Computed values

According to DFT-r2SCAN, the (31-2) surface of Ag2CuVO4 in Cc has a surface energy per unit area of 0.51 J/m2.